First-principles data

| formula | space group | system | measured | functional | remark | ΔHf [eV per atom] |
|---|---|---|---|---|---|---|
| wurtzite ZnSe | P63mc | - | ZnSe (F-43m): formation enthalpy -163 kJ/mol (298 K) | r²SCAN | - | -0.85 |
| Ba₃Li | Fm-3m, cubic | - | - | PET-OMAD-S (machine-learned potential) | - | 0.10 |
| ordered K₀.₅Li₀.₅BeF₃ | P4₂/nnm, tetragonal | - | - | r²SCAN+rVV10 | - | -3.34 |
| BaNiP | P63/mmc | - | - | GGA-PBE | - | -0.78 |
| VMnB₄ | P6mm, hexagonal | - | - | r²SCAN | - | -0.54 |
| Ni5PtZn2 | I4/mmm | - | - | r²SCAN | - | -0.16 |
| BaAg₂O₂ | I4₁/amd, tetragonal | - | - | HSE06+D3 | - | -1.16 |
| gallium(III) selenide | R3m, rhombohedral | - | Ga2Se3 (phase not stated): formation enthalpy -406 kJ/mol (298 K, emf cell) | r²SCAN | - | -0.61 |
| LiFePd₆ | Fm-3m, cubic | - | - | GGA-PBE | - | -0.19 |
| CsFeVO₄ | I-4, tetragonal | - | - | GGA-PBE | - | -2.00 |
| MgNiGa2 | Cmcm | - | - | r²SCAN | - | -0.34 |
| SrRh2 | Fd-3m | - | - | r²SCAN+SOC | - | -0.28 |
| ordered Hf₀.₂₅Zr₀.₇₅ | Pm-3m, cubic | - | - | r²SCAN | - | 0.08 |
| SnF2 | C2/c | - | SnF2 (monoclinic, C2/c): formation enthalpy -649 kJ/mol | rev-vdW-DF2 | - | -2.36 |
| PtCuAl | Imm2, orthorhombic | - | - | r²SCAN | doubtful: it includes the strain energy of another functional's geometry | -0.65 |
| HfZr₂CN₂ | P3m1, trigonal | - | - | PET-MAD-S 1.6 (machine-learned potential) | - | -1.72 |
| Th₂Se | P6₃/mmc, hexagonal | - | - | GGA-PBE | - | -0.75 |
| ordered Sc₀.₅Al₀.₅N | R3m, rhombohedral | - | - | GGA-PBEsol | - | -1.50 |
| KF₃ | R-3m, rhombohedral | - | - | HSE | - | -1.33 |
| HfHg | P4/nmm | - | - | r²SCAN | - | -0.08 |
| ordered Cs₀.₆Na₀.₂Li₀.₂F | I4mm, tetragonal | - | - | r²SCAN0 | - | -2.95 |
| ZnHfF₆ | R-3, rhombohedral | - | - | GGA-PBE | - | -3.23 |
| WIrP | P-62m, hexagonal | ISPIN = 1 | - | r²SCAN | - | -0.31 |
| SnP₂O₆Cl₂ | P-3, trigonal | - | - | r²SCAN+rVV10 | - | -1.99 |
| Ti₅Ni₁₁ | Amm2, orthorhombic | - | - | r²SCAN | - | -0.39 |
| CaPd2Zn3 | P6/mmm | - | - | r²SCAN | - | -0.60 |
| CrWF6 | R3 | - | - | r²SCAN+U | - | -2.67 |
| Cu₂Au₇HgAlO₂ | P3m1, trigonal | - | - | r²SCAN+rVV10 | - | -0.67 |
| Ti₂VCN₂ | I4/mmm, tetragonal | - | - | DFT-LDA | - | -1.61 |
| CsCd₄As₃ | P4/mmm, tetragonal | - | - | GGA-PBE | - | -0.26 |
| Hf₂NbC₂N | P3m1, trigonal | - | - | GGA-PBEsol | - | -1.15 |
| Hf2SbS5Br | P21/m | - | - | GGA-PBE | - | -1.18 |